First-principles data

Within r2SCAN+rVV10, a SnO2(101)/TiS3(001) stack, coincidence cell 3 is found to have a W_sep of 0.402 J m-2, a shortest interatomic distance across the interface of 2.85 Å and an interface dipole of 1.01 eV. BaBiBO4 (barium bismuth oxyborate) in P-1, triclinic was studied in HSE06, where its calculated max. energy gap near E_F equals 4.180 eV and its calculated HOMO-LUMO energy gap ΔE_HL equals 4.180 eV. V2HfPbO8 in P-3m1, trigonal was studied in r2SCAN, where its energy separation ΔE to the next valence band equals 0.06 eV. Within optB88-vdW, CdLa2Si in Fm-3m, cubic (remark: without LO-TO splitting) is found to have a highest Γ-point phonon frequency of 184 cm^-1. Within HSE06, La2O2(O2) in C2/m is found to have an optical dielectric constant of 3.88, a RI of 1.97, an optical birefringence of 0.103, an electronic zero-frequency reflectivity R(0) of 0.107 and an α_e of 10.7 Å³ per formula unit. PbN3Cl in P21/m, monoclinic was studied in r2SCAN, where its phonon free energy at 50 K equals 76 meV per atom, its phonon free energy at 100 K equals 72 meV per atom, its phonon free energy at 200 K equals 53 meV per atom, its phonon free energy at 298 K equals 26 meV per atom, its phonon free energy at 600 K equals -94 meV per atom and its phonon free energy at 1000 K equals -305 meV per atom. NbO2Cl (niobium dioxide chloride) in Pnma, orthorhombic was studied in r2SCAN+rVV10 shifted to the HSE06 gap, where its refractive index n (λ → ∞) equals 2.22, its optical dielectric constant equals 4.95, its real refractive index (589 nm) equals 2.31, its static electronic birefringence equals 0.172, its Δn at 589 nm equals 0.203 and its Abbe value equals 18. Pt6MnSc5 in Immm, orthorhombic was studied in r2SCAN, where its magnitude of m_s(Mn) with SOC equals 4.30 μB.